DFT results

compound; space group; case; theory; remark; result; observed
LaRhAuGa2; P4/nmm; -; r2SCAN; -; "imaginary part of the interband dielectric function at 3 eV 7.5; imaginary part of the interband dielectric function at 5 eV 6.3"; -
ZnInAlTe2Se2; P1, no. 1; at 600 K; r2SCAN+rVV10; -; "phononic part of the thermal conductivity for heat flow along the crystallographic a axis 2.3 W/(m K); LTC along the b-axis 2.6 W/(m K); κ_L along c 2.6 W/(m K)"; -
VO2; Pca21, no. 29; -; r2SCAN+U; -; "Curie point temperature 247 K; magnetic ordering temperature in the mean-field approximation 323 K; Curie-Weiss temperature θ_CW 323 K; magnon bandwidth 277 meV; spin-wave stiffness coefficient 331 meV Å²; micromagnetic exchange constant 4.5 pJ/m"; VO2 (phase not stated): Curie-Weiss temperature -629 K (metallic phase above 340 K, magnetic susceptibility)
Ge2Se3; Cmcm; -; r2SCAN with independent particles and HSE06's gap, where absorption reaches 1 per μm; by direct transitions alone, 0.40 eV above the indirect gap; photon energy at which the absorption coefficient reaches 1 μm⁻¹ 1.93 eV; -
rhombohedral perovskite LaAlO3; -; complex of a lanthanum monovacancy and a hafnium dopant on an aluminum site (V_La–Hf_Al); HSE06; "the host may rearrange around Hf_Al–v_La(0); another spin is within 0.1 eV"; total magnetization for charge state q = 0 0 Bohr magnetons; -
Cd4ZnSe5; R3m; F on Se's site, site 3a at 0 0 0.65, in the growth that favours it most; r2SCAN+rVV10 with HSE06 band edges; further charges may be stable; "E_form at the VBM (q = +1) -0.09 eV; E_form at the VBM (q = -1) 2.85 eV"; -
YNiSi2; Cmcm; -; r2SCAN; -; "G-modulus 72.9 GPa; E-modulus 184 GPa; Poisson ratio 0.27; mass density 5.24 g/cm^3; hydrostatic bulk modulus 130 GPa; A_U 0.25"; -
Ag2TiSe3; C2/m, no. 12; -; r2SCAN; -; incompressibility 43 GPa; -